Calculated properties

- CsH$_4$LiN$_2$ (space group P6$_2$22): r2SCAN unit-cell volume 287.0 Å³, number of formula units Z 3
- Co$_2$Ga$_3$Zr$_3$ (space group P$\bar{6}$2m): PET-OMat-S (machine-learned potential) unit-cell volume (Z = 1) 135.3 Å³
- Ag2PbAuCl8 (space group P2/m): r2SCAN+rVV10 unit-cell volume 315.8 Å³, number of atoms in the cell 12, volume per atom 26.32 Å³
- Ag$_2$Si$_2$Zr (space group I4/mmm): r2SCAN unit-cell volume 170.0 Å³, number of atoms in the cell 10
- AuPSr (space group P6$_3$/mmc): r2SCAN unit-cell volume (Z = 2) 139.0 Å³
- Aurivillius-phase Bi$_2$Nb$_2$O$_9$Pb (space group Cmc2$_1$): r2SCAN unit-cell volume 789.0 Å³, number of atoms in the cell 56, volume per atom 14.09 Å³
- Ga$_3$YZn (space group I4mm): r2SCAN unit-cell volume (10 atoms) 184.6 Å³
- Li2HfWO6 (space group R3): PET-OMat-S (machine-learned potential) unit-cell volume (hexagonal axes, Z = 3) 329.4 Å³, volume per atom 10.98 Å³